Calculated properties

Within SCAN, RuCuAl2 (space group Fm-3m) is found to have a unit cell volume (16 atoms) of 205.3 Å³ and a volume per atom of 12.83 Å³. Cu2BrCl (space group P-4m2, #115) was studied in GFN1-xTB (tight binding), where its cell volume equals 90.31 Å³ and its number of formula units Z equals 1. Within SevenNet-0 (machine-learned potential), BaSrCu3O5 (space group Amm2) is found to have a volume of the conventional unit cell of 291.0 Å³, a number of atoms in the cell of 20 and a volume per atom of 14.55 Å³. Within MS2, MnB4 (space group P21/c) is found to have a cell volume V of 143.8 Å³, a number of formula units Z of 4 and a volume per atom of 7.190 Å³. Within r2SCAN+D3(BJ), AlRbCs2Cl6 (space group Fm-3m, #225) is found to have a unit-cell volume (40 atoms) of 1247 Å³. Within GGA-PBEsol, ZrRu4Ga3 (space group P4/mmm) is found to have a volume of the conventional unit cell (Z = 1) of 113.6 Å³. Within MACE-MPA-0+D3(BJ) (machine-learned potential), tantalum(V) oxide (space group Pmmn, #59) is found to have a cell volume (14 atoms) of 196.8 Å³. Cu2O(SO4) (space group P-1) was studied in r2SCAN+rVV10, where its volume of the unit cell (16 atoms) equals 185.1 Å³. Within PET-OMat-S (machine-learned potential), Zn2Pd9Fe (space group P4/mmm, #123) is found to have a volume of the conventional unit cell of 178.2 Å³ and a number of formula units Z of 1. Within SevenNet-0 (machine-learned potential), silver orthoarsenate (space group C2/c, #15) is found to have a volume of the conventional unit cell (32 atoms) of 495.2 Å³. Within GFN1-xTB (tight binding), SiSn (space group P6_3mc, #186) is found to have a cell volume V of 110.1 Å³ and a number of formula units Z of 2. NiCaSi2 (space group Cmcm, #63) was studied in r2SCAN meta-GGA, where its unit cell volume (Z = 4) equals 266.7 Å³. Within r2SCAN meta-GGA, Ag2Pd5Sc (space group I4/mmm, #139) is found to have a cell volume V of 254.2 Å³ and a number of formula units Z of 2. TaSi3C2Ge2 (space group P-4m2, #115) was studied in WC, where its unit cell volume equals 116.3 Å³, its number of atoms in the cell equals 8 and its volume per atom equals 14.54 Å³. Within GGA-PBE, CdPbSe2 (space group P3m1, #156) is found to have a conventional cell volume (4 atoms) of 138.8 Å³. Within r2SCAN meta-GGA, KY(SO4)2 (space group P-3m1) is found to have a cell volume of 193.4 Å³ and a number of formula units Z of 1. Within r2SCAN meta-GGA, Ti4AgAl5 (space group P4/mmm) is found to have a volume of the unit cell of 160.9 Å³ and a number of formula units Z of 1. Within rVV10, ScClI2 (space group C2/m, #12) is found to have a unit cell volume of 565.9 Å³ and a number of atoms in the cell of 16. Within r2SCAN+rVV10, InGa2AlO6 (space group Pna21) is found to have a cell volume V of 424.0 Å³ and a number of formula units Z of 4. NbZrCN (space group R3m, #160) was studied in GGA-PBEsol, where its unit cell volume (hexagonal axes, Z = 3) equals 137.5 Å³. Within r2SCAN meta-GGA, CuRh4Sr2Sb3 (space group P-4m2, #115) is found to have a conventional cell volume (Z = 1) of 209.0 Å³ and a volume per atom of 20.90 Å³. Within HSE12s, CuZrSi (space group P6_3/mmc, #194) is found to have a volume of the conventional unit cell of 94.30 Å³, a number of formula units Z of 2 and a volume per atom of 15.72 Å³. Within SevenNet-0 (machine-learned potential), Nb3O7F (space group Cmmm, #65) is found to have a unit cell volume of 278.4 Å³, a number of formula units Z of 2 and a volume per atom of 12.65 Å³. Within r2SCAN meta-GGA, VCdBiO5 (space group Pna2_1, #33) is found to have a unit-cell volume (64 atoms) of 919.0 Å³.